At the r2SCAN with HSE06 band edges level, a Se antisite on the Cd site in CdZn3Se4 (space group P-43m, No. 215) (remark: further charges may be stable) shows a number of unpaired electrons in the +2 charge state of 0.00, a number of unpaired electrons in the +1 charge state of 1, a number of unpaired electrons in the 0 charge state of 0.00 and a number of unpaired electrons in the -2 charge state of 0.00.